Crystal; Symmetry; System; Method; Remark; Result
SrAs2O6; P-31m, No. 162; (11-22) slab; DD-RSH-CAM, as a correction to r2SCAN+rVV10; -; "surface ionisation energy by DD-RSH-CAM 9.55 eV; surface electron affinity by DD-RSH-CAM 1.86 eV"
MgAsF5; Immm, No. 71; -; PET-MAD-S 1.6 (machine-learned potential); doubtful: the cell is unstable against strain in DFT; bulk modulus 69 GPa
LiCu2O3; Pmmn; -; DFT (r2SCAN); -; "mean Bader basin volume (Li) 3.0 Å³; mean Bader basin volume (Cu) 9.3 Å³; mean Bader basin volume (O) 12.1 Å³"
Cs2GaSb2; Pnma, No. 62; -; r2SCAN+SOC; -; "valence spin splitting 0.00 meV; valence spin splitting coefficient α 0.00 eV Å; conduction spin splitting 0.00 meV; conduction spin splitting coefficient α 0.00 eV Å"
CrTa17N9; Cm; -; DFT (r2SCAN); -; "density 15.21 g/cm³; energy above competing phases 36 meV/atom; cohesive energy 7.72 eV/atom; states at Fermi level 0.34 per eV per atom"
ZrCu3Zn9; C2/m; -; DFT (r2SCAN); -; "mean Bader charge (Zr) 1.50 e; mean Bader charge (Cu) -0.32 e; mean Bader charge (Zn) -0.06 e"
TaAgCu4; F-43m; -; optB86b-vdW; -; volume 13.3 Å³ per atom
1T-Ta2CS2; -; -; r2SCAN+rVV10; -; "rms displacement at 298 K (Ta, c) 0.069 Å; rms displacement at 298 K (Ta, perpendicular to c) 0.063 Å; rms displacement at 298 K (C, c) 0.076 Å; rms displacement at 298 K (C, perpendicular to c) 0.066 Å; rms displacement at 298 K (S, c) 0.071 Å; rms displacement at 298 K (S, perpendicular to c) 0.071 Å"
Cs5Bi2At; I4/mcm, No. 140; -; r2SCAN+rVV10; -; "electrons per atom (filled shells, At 6p) 5.7; band centre from the valence band top (filled shells, At 6p) -3.81 eV"
HfReO4(AsO4); P21/m, No. 11; -; r2SCAN+rVV10; -; net magnetic moment 0.00 μB per atom
Ti2(SO4)3; P-1, No. 2; -; r2SCAN+U; -; "electron density of states mass 8.0 m_e; effective density of conduction states at 300 K 5.7e+20 per cm³; distance to the next conduction band of its spin 0.00 eV; distance to the conduction bottom of the other spin 0.66 eV; hole mass 11 m_e; hole density of states mass 6.8 m_e"
PdAu6; R-3m, No. 166; -; DFT (r2SCAN); -; "interband ε2 (3 eV) 7.3; interband ε2 (5 eV) 4.7"
AgCd2GaTe4; I-42m; -; DFT (r2SCAN); -; "powder d 86.2 pm/V; largest d with pump and harmonic polarised alike 118 pm/V; Miller ratio 0.204 pm/V"
HfTiN; C2/m, No. 12; -; DFT (r2SCAN); -; "interband ε2 (0.5 eV) 41; interband ε2 (0.75 eV) 26; interband ε2 (1 eV) 23; interband ε2 (1.25 eV) 21; interband ε2 (1.5 eV) 17; interband ε2 (2 eV) 15"
LaCu3Se3; R-3, No. 148; -; DFT (r2SCAN); -; "shear modulus 18.3 GPa; Young's modulus 50.1 GPa; Poisson ratio 0.37; density 6.34 g/cm³; hydrostatic bulk modulus 64.2 GPa; universal anisotropy index 5.3"
BeP2; C2/c, No. 15; -; DFT (r2SCAN); -; "thermal expansion at 300 K (a) 5.3 ppm/K; thermal expansion at 300 K (b) 5.3 ppm/K; thermal expansion at 300 K (c) 4.7 ppm/K"
Hf2Pd2Cu2InGa; P-4m2, No. 115; -; DFT (r2SCAN); -; resistivity times mean free path along worst axis 19.3 ×10⁻¹⁶ Ω m²
TaTiCo2Pt2Al2; Pmm2, No. 25; 1 + 1 superlattice; MACE-MPA-0 (machine-learned potential); -; formation energy -0.58 eV per atom
Fr5RbF6; C2/m, No. 12; -; r2SCAN shifted to the HSE06 gap; -; "onset of direct absorption at 1 per μm 6.78 eV; theoretical onset above band gap 0.45 eV; onset of direct absorption at 10 per μm 7.84 eV; direct absorption at 589 nm 0.00 per μm; efficiency of an ideal solar cell 0.5 μm thick by direct absorption 0.0 %"
Ca2Li3Ga; Cm, No. 8; -; PBEsol+D3(BJ); -; density of states within about 0.2 eV of the Fermi level 0.610 states/eV per atom
Ba4SbAs3O14; C2/m, No. 12; -; SevenNet-l3i5 (machine-learned potential); -; formation energy -1.82 eV per atom
Ba2RhAg; Amm2, No. 38; -; DFT (r2SCAN); -; "mean Bader charge (Ba) 1.10 e; mean Bader charge (Rh) -1.32 e; mean Bader charge (Ag) -0.87 e"
BiIrO4; P21/c, No. 14; -; DFT (r2SCAN); -; "mean Bader basin volume (Bi) 16.4 Å³; mean Bader basin volume (Ir) 11.7 Å³; mean Bader basin volume (O) 11.9 Å³"
La6Ni6P17; I-43m, No. 217; -; DFT (r2SCAN); -; "share of the positive part of the expansion at 300 K that modes with a negative Grüneisen parameter cancel, by r2SCAN 0.00 %; mean linear thermal expansion at 300 K in the full quasi-harmonic approximation by r2SCAN 8.7 10⁻⁶/K"
SrO2; C2/c, No. 15; -; DFT (r2SCAN); -; "mean phonon frequency (Sr) 145 cm-1; mean phonon frequency (O) 363 cm-1"
AlSbO4; Cmcm, No. 63; -; PET-OMAD-S (machine-learned potential); -; volume 11.6 Å³ per atom
TcOs2Sb6; Pnnm, No. 58; -; DFT (r2SCAN); -; "density 10.18 g/cm³; cohesive energy 4.25 eV/atom; states at Fermi level 0.07 per eV per atom"
Sm2O2(CN2); P-3m1, No. 164; terbium substitutional on samarium, in the growth that favours it most; r2SCAN with HSE06 band edges; -; "formation energy with Fermi level at valence band top (charge 0) 0.01 eV; formation energy with Fermi level at valence band top (charge -1) 4.83 eV; formation energy with Fermi level at valence band top (charge -2) 9.87 eV"
Tl2AcPu3O12; C2/m, No. 12; -; r2SCAN+U; -; "energy above hull 158 meV/atom; density 8.35 g/cm³"
Ba2CaAl2P4; C2/m, No. 12; -; r2SCAN+rVV10 and r2SCAN; -; "strongest infrared line 319 cm-1; strongest infrared line's intensity 1104 km/mol; total infrared intensity 5287 km/mol; highest polar longitudinal frequency 470 cm-1"
Ti4TaFe; C2/m, No. 12; -; r2SCAN+SOC; -; spin magnetisation 0.06 T
2D heterostructure SnSe/SnSe2; -; -; r2SCAN+rVV10 with HSE06 band edges; "unreliable, as it has next to no gap; this method failed a lab check: barrier for holes"; hole barrier from the lower sheet into the upper -1.274 eV